Simulation summary

Ag1 Cu1 F6 (R3̄), (112̄0) in-plane biaxial strain of +2.4%, no out-of-plane cell relaxation; DFT (PBEsol); net moment: 0.0 μB/atom
NaTl3V2Cl9 (C2/m); r2SCAN+U+rVV10; net moment: 0.0 μB/atom
Be2 P2 Zn1 (P4̄m2); DFT (r2SCAN); net moment: 0.0 μB/atom
Co1 Cu1 Ni1 W1 (F4̄3m), with the lattice vectors of WRhCoCu; hybrid DFT (HSE06) (remark: doubtful); net moment: 0.5 μB/atom
Co8 Mg3 Zr1 (R3m); DFT (r2SCAN); net moment: 1.0 μB/atom
Na1 Nb1 O5 Rb1 Sm1 (P4/nmm); DFT (r2SCAN) (remark: 4f moments left out); net moment: 0.0 μB/atom
TiMnCoGa (F-43m), -0.8% biaxial strain in the (001) plane; mTASK; net moment: 1.2 μB/atom
Ga2 Mn1 Se4 (I4̄), uniaxial [001] strain of -0.5%; WC; net moment: 0.7 μB/atom
orthorhombic LaVO₃; DFT (r2SCAN); net moment: 0.0 μB/atom
Np1 O10 P2 Zn2 (C2/m); r2SCAN+U; net moment: 0.1 μB/atom
TmMnC (P42/mmc); DFT (r2SCAN) (remark: 4f moments left out); net moment: 0.0 μB/atom
USnTe4 (Cmc21); r2SCAN+rVV10; net moment: 0.3 μB/atom